Suzuki-phase Na6MgBr8 / r²SCAN+rVV10 / V/N 26.8 Å3/atom
orthorhombic La2TiO5 / DFT (r2SCAN) / max. phonon frequency 849 cm-1 / frequency of the highest longitudinal optical (LO) mode at the Γ point 849 cm-1 / average phonon frequency ⟨ω⟩ 318 cm-1 / Debye temperature θ_D from the average phonon frequency 610 K / widest gap in the phonon density of states 58 cm-1 / ZPVE 59.1 meV/atom